Computed values

MgNiCo2O6 (P-1) | r2SCAN+U | energy above the ground-state hull: 133 meV per atom | density: 4.86 g/cm³